DFT results

At the r2SCAN+rVV10 level, NiFeAl<sub>2</sub>S<sub>5</sub> (Cm) shows a maximum atomic magnetic moment μ<sub>max</sub> of 3.26 μ_B, a magnetization of 0.00 T and an energy of the lowest non-ferromagnetic order relative to the ferromagnetic state of -133 meV per magnetic atom. According to DFT-r2SCAN, Zn<sub>4</sub>NiS<sub>5</sub> (C2) has a maximum atomic magnetic moment μ<sub>max</sub> of 1.43 μ_B and a magnetization of 0.00 T. According to DFT-r2SCAN, K<sub>2</sub>CoO<sub>3</sub> (Cmcm) has a maximum atomic magnetic moment μ<sub>max</sub> of 2.75 μ_B, a magnetization of 0.00 T and an energy of the lowest non-ferromagnetic order relative to the ferromagnetic state of -389.7 meV per magnetic atom. According to DFT-r2SCAN, Sc<sub>6</sub>Sn<sub>2</sub>O (P-3m1) (remark: the magnetic order is undecided) has a maximum atomic magnetic moment μ<sub>max</sub> of 0.36 μ_B, a magnetization of 0.32 T, an unsigned degree of spin polarisation at E<sub>F</sub> of 1 % and an energy of the lowest non-ferromagnetic order relative to the ferromagnetic state of 4 meV per magnetic atom.